Simulation summary

- Zr8Co2IrCu in C222: r2SCAN EFG V_zz (Cu) 0.20 ×10²¹ V/m², absolute value of the nuclear quadrupole coupling constant of copper 1.05 MHz, Cu NQR frequency ν_NQR (highest line) 0.535 MHz
- YTa2Ru3 in P4/mmm: r2SCAN volume per atom 17 Å³/atom
- tetragonal RaCoCm₂S₅ in I4/mcm: r2SCAN volume per atom 23 Å³/atom
- trigonal Li₂PrCoH₈ (lithium praseodymium cobalt hydride) in P3̄m1: r2SCAN absolute value of the nuclear quadrupole coupling constant of cobalt 26.1 MHz, Co NQR frequency ν_NQR (highest line) 5.58 MHz
- hexagonal intermetallic Sc₁₀In₃Bi₃ in P6̄2m: r2SCAN number of 6s electrons per bismuth atom in filled states 1.6, E_F-referenced center of mass of the occupied Bi 6s partial DOS -11.73 eV, number of 6p electrons per bismuth atom in filled states 3.9, E_F-referenced center of mass of the occupied Bi 6p partial DOS -3.31 eV
- hexagonal intermetallic Zr₂Zn₂GaAl in P6̄m2: r2SCAN λ at the reflectance dip 440 nm, reflectivity at the bottom of the spectral dip 43 %
- hexagonal Zn₃BN₃ in P6₃/m: r2SCAN heat of formation -0.4 eV per atom
- monoclinic intermetallic Ba₈SrAu₄ in C2/m: r2SCAN magnetisation μ_0M 0.009 T, DOS spin polarization at E_F 8 %
- monoclinic RbAgFe₂Cl₈ (rubidium silver iron chloride) in C2/m: r2SCAN+U+rVV10 shifted to the HSE06 gap refractive index n for 589 nm light polarised at 27° to the c axis 1.90, n (λ = 589 nm, E at 41° to b) 1.99, n (λ = 589 nm, E at 49° to b) 2.00
- trigonal Ta₂Nb₃CN₄ in P3m1: r2SCAN+D3(BJ) volume per atom 11 Å³/atom
- tetragonal Be₂TeS in I4̄2d: r2SCAN largest principal value of the r2SCAN BTE lattice thermal conductivity tensor at 300 K 34.61 W/mK, increase in κ_L from natural abundance to isotopically pure at 300 K in r2SCAN 15.3 %
- tetragonal Rb₂Na₂SeTe in P4mm: r2SCAN total (electronic + ionic) dielectric constant 8